{"compound": "La2YAu", "space_group": "No. 44", "method": "r2SCAN meta-GGA", "density of states at the Fermi level with spin-orbit coupling [per eV per atom]": 1.09}
{"compound": "Nb4SiC2As", "space_group": "No. 187", "method": "r2SCAN meta-GGA", "plasma energy ħω_p [eV]": 4.11, "Fermi velocity vF (rms) [×10⁵ m/s]": 5.57, "electrical resistivity times electron MFP [×10⁻¹⁶ Ω m²]": 17.1, "lowest plasma frequency ωp [eV]": 3.88, "maximum Drude plasma frequency [eV]": 4.52, "resistivity–mean free path product along the best axis [×10⁻¹⁶ Ω m²]": 13.8}
{"compound": "D03 Ta3W", "space_group": "Fm-3m", "method": "PBEsol+SOC", "resistivity temperature coefficient α at 300 K [% per K]": 0.36, "electrical resistivity at 77 K [micro-ohm cm]": 1.6, "lowest 8 nm nanowire resistivity among the three axes at 300 K [micro-ohm cm]": 16, "current-weighted average electron MFP ⟨ℓ⟩ at 300 K [nm]": 5.7, "Drude lifetime τD at T = 300 K [fs]": 7.3, "electronic part of the thermal conductivity at 300 K derived from the electrical resistivity via the W–F law [W/mK]": 76}
{"compound": "P63/mmc Zr(0001) on I41/amd NbBO4(100)", "method": "r2SCAN+rVV10 with HSE06 band edges", "remark": "this method failed a lab check: a barrier's change between two metals on one substrate", "Schottky barrier to the conduction band [eV]": 0.44, "Schottky barrier to the valence band [eV]": 3.87}
{"compound": "MgCoRuSn", "space_group": "No. 216", "method": "r2SCAN meta-GGA", "absorptive part of the interband relative permittivity at 0.5 eV": 18, "absorptive part of the interband relative permittivity at 0.75 eV": 27, "absorptive part of the interband relative permittivity at 1 eV": 28, "absorptive part of the interband relative permittivity at 1.25 eV": 35, "absorptive part of the interband relative permittivity at 1.5 eV": 30, "absorptive part of the interband relative permittivity at 2 eV": 17}
{"compound": "CsKTeF6", "space_group": "No. 149", "system": "+3.6% [0001]/[11-20] shear strain", "method": "GGA-PBEsol", "calculated minimum vertical band gap [eV]": 4.199}
{"compound": "Rb2CeAg2S4", "space_group": "No. 12", "method": "r2SCAN+rVV10", "m*_DOS (electrons) [m_0]": 28, "effective density of states in the conduction band at 300 K [cm^-3]": 3.8e+21, "energy of the next conduction band above the lowest one [eV]": 0.00, "hole mass [m_0]": 1.5, "mh* (DOS) [m_0]": 3.7, "effective density of states in the valence band at 300 K [cm^-3]": 1.8e+20}
{"compound": "Mg2SnGeAs4", "space_group": "No. 82", "method": "GGA-PBEsol", "minimum optical phonon frequency ω_min at the Γ point (imaginary modes negative) [cm⁻¹]": 59.38}
{"compound": "BiMnSn2Se5", "space_group": "Cmc21", "method": "r2SCAN+rVV10", "density of states at the Fermi level with spin-orbit coupling [per eV per atom]": 0.33}
{"compound": "DyNi2Si2", "space_group": "No. 139", "method": "r2SCAN meta-GGA", "remark": "4f moments left out", "total magnetic moment per atom [μ_B/atom]": 0.00}
{"compound": "titanite-type CaAlSiO4F", "system": "V_{F} center", "method": "r2SCAN with HSE06 band edges", "number of unpaired spins in charge state +1": 0.00, "number of unpaired spins in charge state 0": 1, "number of unpaired spins in charge state -1": 0.00}
{"compound": "rutile titanium dioxide", "system": "F_{O}-F_{O} associate", "method": "HSE06 hybrid DFT", "remark": "sensitive to the host's soft mode", "net spin moment at charge +2 [μB]": 0, "net spin moment at charge 0 [μB]": 2}
{"compound": "La2RhPt3Sn4", "space_group": "P-4m2", "system": "at 6 GPa", "method": "DFT-LDA", "density of states within about 0.2 eV of the Fermi energy [states/eV per atom]": 0.639}
{"compound": "Am2ReO5", "space_group": "I4/m", "method": "r2SCAN meta-GGA", "energy separation to the next valence band of the same spin [eV]": 0.00}
{"compound": "lanthanum aluminate", "space_group": "No. 63", "system": "V_{La} center, at (0, 0, 0), Wyckoff 4a", "method": "r2SCAN with HSE06 band edges", "ZPL position for electron capture by a center of charge -2 [eV]": 3.68, "Franck–Condon relaxation energy on electron trapping by the -2 charge state [eV]": 1.35, "mean phonon energy ħω for electron capture at q = -2 [meV]": 55, "lower limit on the Huang–Rhys factor for electron capture by a center of charge -2": 24.6, "classical activation energy for non-radiative electron capture by a centre of charge -2 [eV]": 1.00, "emission peak energy for radiative electron capture in charge state -2 [eV]": 2.33}
{"compound": "potassium tetrabromopalladate(II)", "space_group": "No. 123", "method": "r2SCAN+SOC", "remark": "The undoped crystal's own electrons and holes change the coefficient by 10 μV/K or more up to 10¹⁸ per cm³ at 900 K, and the second set's often at heavier doping and lower temperature too. Those values hang on the gap, and on giving electrons and holes the same relaxation time. r2SCAN usually makes a gap too narrow. HSE06 gives these bands a gap of 2.42 eV", "thermoelectric power of the undoped crystal at 900 K with density-of-states scattering [μV K⁻¹]": -746}
{"compound": "SrLa2O4", "space_group": "No. 139", "method": "r2SCAN meta-GGA", "formation energy [eV/atom]": -2.97}
{"compound": "Pb4Sn2TaSbO13", "space_group": "C2", "method": "r2SCANh", "total magnetic moment per atom [μ_B/atom]": 0.00}
{"compound": "RbSn2(PO4)3", "space_group": "R-3", "system": "F on O's site, site 18f at 0.03 0.83 0.1", "method": "r2SCAN with HSE06 band edges", "number of unpaired spins in charge state +1": 0.00, "number of unpaired spins in charge state 0": 1, "number of unpaired spins in charge state -1": 0.00}
{"compound": "La2RuIr3As4", "space_group": "No. 115", "method": "r2SCAN meta-GGA", "lanthanum electric field gradient (Vzz) [×10²¹ V/m²]": -0.51, "quadrupole asymmetry parameter for lanthanum": 0.71, "magnitude of e²qQ/h at the La site [MHz]": 2.52, "highest-frequency La NQR line [MHz]": 0.512, "ruthenium electric field gradient (Vzz) [×10²¹ V/m²]": -5.63, "quadrupole asymmetry parameter for ruthenium": 0.00}
{"compound": "Cu2Mo3Se4", "space_group": "P-1", "method": "r2SCAN meta-GGA", "absorptive part of the interband relative permittivity at 3 eV": 16, "absorptive part of the interband relative permittivity at 5 eV": 10}
{"compound": "Sc8FeCo2", "space_group": "No. 12", "method": "r2SCAN meta-GGA", "calculated energy band gap [eV]": 0.00}
{"compound": "Mn2CoSn", "space_group": "Imm2", "system": "dilute Y solute", "method": "r2SCAN meta-GGA", "remark": "it replaces Co; with a chemical potential of -0.48 eV for the replaced atom", "enthalpy of solution from the pure element [eV]": 0.29}
{"compound": "Hf2MoGa", "space_group": "No. 123", "method": "r2SCAN meta-GGA", "CIE 1976 lightness": 75, "redness (a*)": 0.00, "b*": -4, "CIELAB chroma C*": 4}
{"compound": "MgInAlS4", "space_group": "No. 82", "method": "r2SCAN meta-GGA", "remark": "signs depend on the cell's orientation", "purely electronic Pockels coefficient r41 [pm/V]": -1.72, "purely electronic Pockels coefficient r63 [pm/V]": -1.77, "purely electronic Pockels coefficient r51 [pm/V]": -0.53, "purely electronic Pockels coefficient r13 [pm/V]": -0.54}
{"compound": "weberite-type Ag2NiCrF7", "space_group": "Imma", "method": "r2SCAN+U shifted to the HSE06 gap", "refractive index in the long-wavelength limit": 1.63, "electronic contribution to the dielectric constant": 2.67, "index of refraction at 589 nm": 1.65, "Δn(λ → ∞)": 0.018, "Δn(589 nm)": 0.019, "reciprocal dispersive power": 47}
{"compound": "Fr2Mg2(SO4)3", "space_group": "No. 198", "system": "(100) facet", "method": "r2SCAN meta-GGA", "surface energy [J/m^2]": 0.52}
{"compound": "(YxGd1−x)2O3 (x = 0.125)", "space_group": "No. 206", "system": "chemically disordered alloy", "method": "r2SCAN meta-GGA", "alloy formation energy relative to the end members [meV atom⁻¹]": 0.5, "enthalpic interaction parameter [eV per shared site]": 0.011, "net spin moment ms [μ_B/atom]": 0.00, "theoretical density [g/cc]": 7.33, "relative volume of mixing ΔV_mix/V_Vegard [%]": 0.0}
{"compound": "Na2CuHgBr6", "space_group": "No. 1", "method": "r2SCAN+U+rVV10", "energy above the hull (EAH) [meV atom⁻¹]": 53, "theoretical density [g/cc]": 4.68, "formation energy with SOC [eV/atom]": -0.961}
{"compound": "WIr2Co", "space_group": "No. 139", "system": "uudd state", "method": "MS1", "density of states within about 0.4 eV of the Fermi energy [states/eV per atom]": 0.554, "largest on-site spin moment [μB]": 1.751}
{"compound": "MgTaSn", "space_group": "No. 129", "method": "r2SCAN meta-GGA", "formation energy [eV/atom]": -0.12}
{"compound": "Y2MnRe3Al4C2", "space_group": "No. 69", "method": "GGA-PBEsol", "minimum optical phonon frequency ω_min at the Γ point (imaginary modes negative) [cm⁻¹]": 67.41}